Computed values

We ran r2SCAN+rVV10 on monoclinic BaGeS3 [P21/c] and found that its E_above_hull is 34 meV/atom, its E_coh is 4.42 eV/atom and its crystallographic density Dx is 3.87 g/cm3. As measured, BaGeS3 (orthorhombic) has a density of 3.8 g/cm³. We ran r2SCAN+rVV10 on Ca3Se2S [Immm] and found that its E_above_hull is 8 meV/atom, its E_coh is 4.90 eV/atom and its crystallographic density Dx is 3.46 g/cm3. We ran r2SCAN+rVV10 on K4CrPu3S8 [R-3m] and found that its E_above_hull is 45 meV/atom, its E_coh is 4.45 eV/atom, its crystallographic density Dx is 4.93 g/cm3 and its formation energy with SOC is -1.731 eV/atom. We ran r2SCAN on orthorhombic In2SnS4 [Cmcm] and found that its E_above_hull is 50 meV/atom, its E_coh is 3.48 eV/atom, its crystallographic density Dx is 5.08 g/cm3 and its formation energy with SOC is -0.633 eV/atom. In the lab, In11Sn5.5S22 (alloy) shows a density of 4.98 g/cm³ (single crystal, experimental density). When monoclinic Ca6SeS5 [C2/m] is calculated with r2SCAN, the E_above_hull is 5 meV/atom, the E_coh is 4.92 eV/atom and the crystallographic density Dx is 2.81 g/cm3. When monoclinic Cs2BaI4 [C2/m] is calculated with r2SCAN+rVV10, the E_above_hull is 49 meV/atom, the E_coh is 3.26 eV/atom, the crystallographic density Dx is 4.28 g/cm3 and the formation energy with SOC is -1.875 eV/atom. As measured, Cs2BaI4 (phase not stated) has a density of 4.5 g/cm³ (Eu-doped). We ran r2SCAN+rVV10 on C14H18N2O4 [P-1] and found that its E_above_hull is 162 meV/atom, its E_coh is 4.79 eV/atom and its crystallographic density Dx is 1.49 g/cm3. We ran r2SCAN+U+rVV10 on monoclinic CsCaMnCl6 [C2] and found that its E_above_hull is 71 meV/atom and its crystallographic density Dx is 2.50 g/cm3. We ran r2SCAN on orthorhombic SrYAuS3 [Cmcm] and found that its E_above_hull is 90 meV/atom, its E_coh is 4.82 eV/atom, its crystallographic density Dx is 5.68 g/cm3 and its formation energy with SOC is -1.784 eV/atom. We ran r2SCAN+rVV10 on trigonal ordered Cs0.5Na0.5BCl4 [P-3] and found that its E_above_hull is 2 meV/atom, its E_coh is 3.66 eV/atom and its crystallographic density Dx is 2.61 g/cm3. We ran r2SCAN+U on tetragonal VO(H2PO4)2 [P4/ncc] and found that its E_above_hull is 0.0 meV/atom and its crystallographic density Dx is 2.74 g/cm3. We ran r2SCAN+rVV10 on triclinic C22H20N4O6 [P-1] and found that its E_above_hull is 252 meV/atom, its E_coh is 5.07 eV/atom and its crystallographic density Dx is 1.48 g/cm3. When tetragonal K2TiBr2Cl4 [I4/mmm] is calculated with r2SCAN+rVV10, the E_above_hull is 5 meV/atom, the E_coh is 3.65 eV/atom and the crystallographic density Dx is 2.93 g/cm3. When orthorhombic LaCuSnSe3 [Cmcm] is calculated with r2SCAN+rVV10, the E_above_hull is 103 meV/atom, the E_coh is 4.43 eV/atom, the crystallographic density Dx is 6.10 g/cm3 and the formation energy with SOC is -1.102 eV/atom. We ran r2SCAN+rVV10 on monoclinic C8H20Cl4MoO2 [P21/c] and found that its E_above_hull is 88 meV/atom, its E_coh is 4.01 eV/atom and its crystallographic density Dx is 1.82 g/cm3. We ran r2SCAN+U on CoCr2Ti3(PO4)6 [P1] and found that its E_above_hull is 51 meV/atom and its crystallographic density Dx is 3.29 g/cm3. We ran r2SCAN+rVV10 on orthorhombic CsAsH2 [Pmmn] and found that its E_above_hull is 24 meV/atom, its E_coh is 2.45 eV/atom and its crystallographic density Dx is 3.20 g/cm3. We ran r2SCAN on monoclinic BiVO4 [C2/c] and found that its E_above_hull is 76 meV/atom, its E_coh is 5.09 eV/atom, its crystallographic density Dx is 5.91 g/cm3 and its formation energy with SOC is -1.952 eV/atom. When it is measured, the density is 6.95 g/cm³ (clinobisvanite). We ran r2SCAN on monoclinic Cu2MgSiSeS3 [Cm] and found that its E_above_hull is 15 meV/atom, its E_coh is 3.99 eV/atom and its crystallographic density Dx is 3.80 g/cm3. We ran r2SCAN on In2O3 [P63/mmc] and found that its E_above_hull is 95 meV/atom, its E_coh is 4.42 eV/atom and its crystallographic density Dx is 6.87 g/cm3. In experiments on In2O3 (Ia-3), the density is 7.12 g/cm³ (bulk). In experiments on In2O3 (cubic, Ia-3), the cohesive energy is 2152 kJ/mol (atomization energy at 0 K). We ran r2SCAN on trigonal KMnOsO6 [P312] and found that its E_above_hull is 70 meV/atom, its E_coh is 4.79 eV/atom, its crystallographic density Dx is 4.83 g/cm3 and its formation energy with SOC is -1.542 eV/atom. We ran r2SCAN on orthorhombic Cu2HgSnSe2S2 [Fmm2] and found that its E_above_hull is 25 meV/atom, its E_coh is 3.16 eV/atom, its crystallographic density Dx is 6.05 g/cm3 and its formation energy with SOC is -0.355 eV/atom. When tetragonal Zn2NF [I-42d] is calculated with r2SCAN, the E_above_hull is 29 meV/atom, the E_coh is 3.14 eV/atom and the crystallographic density Dx is 5.16 g/cm3. We ran r2SCAN+U+rVV10 on AgMnCl4 [C2/c] and found that its E_above_hull is 38 meV/atom and its crystallographic density Dx is 3.69 g/cm3.